Computed values

Task: estimate the r2SCAN+D3(BJ) result for CsSbN2 (Fd-3m).
Answer: unit cell volume 698.3 Å³ and number of atoms in the cell 32

Q: What does r2SCAN give for manganese dicyanamide (MnC4N6)?
A: The unit cell volume (22 atoms) is 340.3 Å³.

Q: What does r2SCAN give for Cs2VMnH6 (cesium vanadium manganese hydride) (Fm-3m)?
A: The unit cell volume is 585.2 Å³ and the number of formula units Z is 4.

Q: What does r2SCAN+rVV10 give for PbSnS2 (lead tin sulfide) (P63mc)?
A: The unit cell volume is 240.5 Å³ and the number of formula units Z is 2.

Q: What does EAM (force field) give for Ag5Cu intermetallic (P4/mmm)?
A: The unit cell volume is 98.32 Å³ and the number of formula units Z is 1.

Task: estimate the PBEsol result for Ag2HgSiTe4 (Pmn21).
Answer: unit cell volume 488.1 Å³ and number of atoms in the cell 16

Q: What does rev-vdW-DF2 give for YTi2N3 (yttrium titanium nitride) (P-3m1)?
A: The unit cell volume (Z = 1) is 65.34 Å³.

Q: What does r2SCAN give for Gd2InGe2 (gadolinium indium germanide) (P4/mbm)?
A: The unit cell volume is 233.2 Å³ and the number of atoms in the cell is 10.

Q: What does PBE give for Ta (Im-3m)?
A: The unit cell volume (2 atoms) is 36.55 Å³.

Task: estimate the SevenNet-l3i5+D3(BJ) (machine-learned potential) result for Ag2N2C2SO (Pm).
Answer: unit cell volume 135.3 Å³ and number of atoms in the cell 8

Q: What does PBE+D3(BJ) give for ordered WS1.5Se0.5 (P3m1)?
A: The unit cell volume (12 atoms) is 215.8 Å³.

Task: estimate the r2SCAN result for Mn2Ni3IrGa2 intermetallic (P-4m2).
Answer: unit cell volume 100.6 Å³ and number of atoms in the cell 8